{"compound": "monoclinic Ag2NiMnO4", "space_group": "#10", "method": "r2SCAN+U", "Néel temperature TN [K]": 79, "mean-field transition temperature TMF [K]": 139, "Curie–Weiss temperature [K]": -39, "energy width of the spin-wave spectrum [meV]": 46, "maximum spin wave speed c_max [km s⁻¹]": 5.0}
{"compound": "monoclinic Ca2MnPtO6", "space_group": "#12", "method": "r2SCAN+U", "Néel temperature TN [K]": 69, "mean-field transition temperature TMF [K]": 91, "Curie–Weiss temperature [K]": 88, "energy width of the spin-wave spectrum [meV]": 31, "maximum spin wave speed c_max [km s⁻¹]": 1.5, "velocity of the slowest spin waves [km s⁻¹]": 1.2}
{"compound": "orthorhombic NaMnS2", "space_group": "#31", "method": "r2SCAN meta-GGA", "Néel temperature TN [K]": 79, "mean-field transition temperature TMF [K]": 190, "Curie–Weiss temperature [K]": -346}
{"compound": "triclinic Co(AsF6)2", "space_group": "#2", "method": "r2SCAN+U+rVV10", "Néel temperature TN [K]": 1.3, "mean-field transition temperature TMF [K]": 2.8, "Curie–Weiss temperature [K]": -3.1, "energy width of the spin-wave spectrum [meV]": 0.50, "maximum spin wave speed c_max [km s⁻¹]": 0.35, "velocity of the slowest spin waves [km s⁻¹]": 0.03}
{"compound": "orthorhombic CsGdZnTe3", "space_group": "#63", "method": "r2SCAN+rVV10", "Néel temperature TN [K]": 3.7, "mean-field transition temperature TMF [K]": 9.3, "Curie–Weiss temperature [K]": -9.3, "energy width of the spin-wave spectrum [meV]": 0.69, "maximum spin wave speed c_max [km s⁻¹]": 0.51}
{"compound": "tetragonal AgMnF6", "space_group": "#139", "method": "r2SCAN+U", "Néel temperature TN [K]": 149, "mean-field transition temperature TMF [K]": 232, "Curie–Weiss temperature [K]": 108, "energy width of the spin-wave spectrum [meV]": 152, "maximum spin wave speed c_max [km s⁻¹]": 6.9, "velocity of the slowest spin waves [km s⁻¹]": 2.9}
{"compound": "orthorhombic Cs2Co2PtSe4", "space_group": "#69", "method": "r2SCAN meta-GGA", "Néel temperature TN [K]": 30, "mean-field transition temperature TMF [K]": 132, "Curie–Weiss temperature [K]": -128}
{"compound": "triclinic MgMnSiO5", "space_group": "#2", "method": "r2SCAN+U", "Néel temperature TN [K]": 23, "mean-field transition temperature TMF [K]": 55, "Curie–Weiss temperature [K]": -22}
{"compound": "triclinic MnGa2Te3S", "space_group": "#1", "method": "r2SCAN+rVV10", "Néel temperature TN [K]": 20, "mean-field transition temperature TMF [K]": 30, "Curie–Weiss temperature [K]": -52, "energy width of the spin-wave spectrum [meV]": 4.2}
{"compound": "cubic LiGdPdSn", "space_group": "#216", "method": "r2SCAN meta-GGA", "Néel temperature TN [K]": 19, "mean-field transition temperature TMF [K]": 32, "Curie–Weiss temperature [K]": -104, "energy width of the spin-wave spectrum [meV]": 5.0, "maximum spin wave speed c_max [km s⁻¹]": 3.0, "velocity of the slowest spin waves [km s⁻¹]": 1.4}
{"compound": "tetragonal MgGaTiO4", "space_group": "#91", "method": "r2SCAN meta-GGA", "Néel temperature TN [K]": 31, "mean-field transition temperature TMF [K]": 178, "Curie–Weiss temperature [K]": -140, "energy width of the spin-wave spectrum [meV]": 126, "maximum spin wave speed c_max [km s⁻¹]": 35, "velocity of the slowest spin waves [km s⁻¹]": 9.4}
{"compound": "TlOsBr6", "space_group": "C2/c", "method": "r2SCAN+rVV10", "Néel temperature TN [K]": 88, "mean-field transition temperature TMF [K]": 136, "Curie–Weiss temperature [K]": -233, "energy width of the spin-wave spectrum [meV]": 32, "maximum spin wave speed c_max [km s⁻¹]": 24, "velocity of the slowest spin waves [km s⁻¹]": 8.7}
{"compound": "tetragonal FeNiGe4", "space_group": "#140", "method": "r2SCAN meta-GGA", "remark": "The state that began with all its spins parallel has lost its moments, and lies 104 meV per spin above this order in r2SCAN, which is far less than parallel spins do in the model. So its spins don't follow the model, and none of these values can be relied on", "Néel temperature TN [K]": 543, "mean-field transition temperature TMF [K]": 747, "Curie–Weiss temperature [K]": -930, "energy width of the spin-wave spectrum [meV]": 268, "maximum spin wave speed c_max [km s⁻¹]": 150, "velocity of the slowest spin waves [km s⁻¹]": 83}
{"compound": "LiLa4RhO8", "space_group": "Cmmm", "method": "r2SCAN meta-GGA", "Néel temperature TN [K]": 19, "mean-field transition temperature TMF [K]": 47, "Curie–Weiss temperature [K]": -45, "energy width of the spin-wave spectrum [meV]": 12, "maximum spin wave speed c_max [km s⁻¹]": 8.6}
{"compound": "MnGa2F6", "space_group": "C2/c", "method": "r2SCAN+U", "Néel temperature TN [K]": 2.5, "mean-field transition temperature TMF [K]": 3.6, "Curie–Weiss temperature [K]": -4.6, "energy width of the spin-wave spectrum [meV]": 0.42, "maximum spin wave speed c_max [km s⁻¹]": 0.36, "velocity of the slowest spin waves [km s⁻¹]": 0.09}
{"compound": "Ti3Rh2Pt", "space_group": "P4/mmm", "method": "r2SCAN meta-GGA", "Néel temperature TN [K]": 123, "mean-field transition temperature TMF [K]": 254, "Curie–Weiss temperature [K]": 236, "energy width of the spin-wave spectrum [meV]": 535}
{"compound": "orthorhombic FePd3O6", "space_group": "#65", "method": "r2SCAN+U", "Néel temperature TN [K]": 19, "mean-field transition temperature TMF [K]": 44, "Curie–Weiss temperature [K]": -46}
{"compound": "monoclinic Na2CoO3", "space_group": "#12", "method": "r2SCAN+U", "Néel temperature TN [K]": 25, "mean-field transition temperature TMF [K]": 66, "Curie–Weiss temperature [K]": -64, "energy width of the spin-wave spectrum [meV]": 33, "maximum spin wave speed c_max [km s⁻¹]": 15}
{"compound": "orthorhombic K2Mn2(P2O7)F2", "space_group": "#60", "method": "r2SCAN+U", "Néel temperature TN [K]": 4.6, "mean-field transition temperature TMF [K]": 7.9, "Curie–Weiss temperature [K]": 0.17, "energy width of the spin-wave spectrum [meV]": 1.2, "maximum spin wave speed c_max [km s⁻¹]": 0.17, "velocity of the slowest spin waves [km s⁻¹]": 0.05}
{"compound": "triclinic ZnCo(PO4)(OH)", "space_group": "#2", "method": "r2SCAN+U", "Néel temperature TN [K]": 4.1, "mean-field transition temperature TMF [K]": 9.9, "Curie–Weiss temperature [K]": 0.31, "energy width of the spin-wave spectrum [meV]": 2.5, "maximum spin wave speed c_max [km s⁻¹]": 0.63}
{"compound": "Zn3MnS4", "space_group": "P-43m", "method": "r2SCAN meta-GGA", "Néel temperature TN [K]": 11, "mean-field transition temperature TMF [K]": 21, "Curie–Weiss temperature [K]": -63, "energy width of the spin-wave spectrum [meV]": 3.9, "maximum spin wave speed c_max [km s⁻¹]": 3.1, "velocity of the slowest spin waves [km s⁻¹]": 1.0}
{"compound": "K4Ni3F10", "space_group": "I4/mmm", "method": "r2SCAN+U", "Néel temperature TN [K]": 140, "mean-field transition temperature TMF [K]": 244, "Curie–Weiss temperature [K]": -254, "energy width of the spin-wave spectrum [meV]": 67, "maximum spin wave speed c_max [km s⁻¹]": 23}
{"compound": "CuP2O6", "space_group": "C2/c", "method": "r2SCAN+U", "Néel temperature TN [K]": 0.91, "mean-field transition temperature TMF [K]": 1.9, "Curie–Weiss temperature [K]": -2.2, "energy width of the spin-wave spectrum [meV]": 1.1, "maximum spin wave speed c_max [km s⁻¹]": 0.39, "velocity of the slowest spin waves [km s⁻¹]": 0.23}
{"compound": "monoclinic La2Fe2Sn2C", "space_group": "#12", "method": "r2SCAN meta-GGA", "Néel temperature TN [K]": 314, "mean-field transition temperature TMF [K]": 1040, "Curie–Weiss temperature [K]": -1180, "energy width of the spin-wave spectrum [meV]": 285, "maximum spin wave speed c_max [km s⁻¹]": 100, "velocity of the slowest spin waves [km s⁻¹]": 53}
{"compound": "CoPt3O6", "space_group": "Cmmm", "method": "r2SCAN+U", "Néel temperature TN [K]": 10, "mean-field transition temperature TMF [K]": 15, "Curie–Weiss temperature [K]": -13, "energy width of the spin-wave spectrum [meV]": 3.1, "maximum spin wave speed c_max [km s⁻¹]": 1.4, "velocity of the slowest spin waves [km s⁻¹]": 0.74}
{"compound": "orthorhombic MgZrCo", "space_group": "#63", "method": "r2SCAN meta-GGA", "remark": "With all its spins parallel, the crystal lies 15 meV per spin above this order in r2SCAN, which is far less than in the model. So its spins don't follow the model, and none of these values can be relied on", "Néel temperature TN [K]": 243, "mean-field transition temperature TMF [K]": 348, "Curie–Weiss temperature [K]": 109}
{"compound": "monoclinic MnFe3Te4", "space_group": "#8", "method": "r2SCAN meta-GGA", "Néel temperature TN [K]": 510, "mean-field transition temperature TMF [K]": 1070, "Curie–Weiss temperature [K]": -1030, "energy width of the spin-wave spectrum [meV]": 216, "maximum spin wave speed c_max [km s⁻¹]": 34}
{"compound": "congolite (Fe3B7O13Cl)", "method": "r2SCAN+U", "Néel temperature TN [K]": 8.6, "mean-field transition temperature TMF [K]": 11, "Curie–Weiss temperature [K]": -9.7, "energy width of the spin-wave spectrum [meV]": 1.6, "maximum spin wave speed c_max [km s⁻¹]": 0.73, "lab value": "Néel temperature 11.5 K"}
{"compound": "VAs", "space_group": "Cmcm", "method": "r2SCAN meta-GGA", "remark": "The state that began with all its spins parallel has lost its moments, and lies 173 meV per spin above this order in r2SCAN, which is far more than parallel spins do in the model. So its spins don't follow the model, and none of these values can be relied on", "Néel temperature TN [K]": 510, "mean-field transition temperature TMF [K]": 684, "energy width of the spin-wave spectrum [meV]": 361}
{"compound": "tetragonal HfGeMoO6", "space_group": "#102", "method": "r2SCAN+U", "Néel temperature TN [K]": 31, "mean-field transition temperature TMF [K]": 43, "Curie–Weiss temperature [K]": -48, "energy width of the spin-wave spectrum [meV]": 12, "maximum spin wave speed c_max [km s⁻¹]": 5.0}
{"compound": "orthorhombic BaCuTe2O7", "space_group": "#40", "method": "r2SCAN meta-GGA", "Néel temperature TN [K]": 16, "mean-field transition temperature TMF [K]": 71, "Curie–Weiss temperature [K]": -76, "energy width of the spin-wave spectrum [meV]": 38, "maximum spin wave speed c_max [km s⁻¹]": 31}
{"compound": "monoclinic YTiIrO6", "space_group": "#15", "method": "r2SCAN meta-GGA", "Néel temperature TN [K]": 54, "mean-field transition temperature TMF [K]": 78, "energy width of the spin-wave spectrum [meV]": 42, "maximum spin wave speed c_max [km s⁻¹]": 9.0}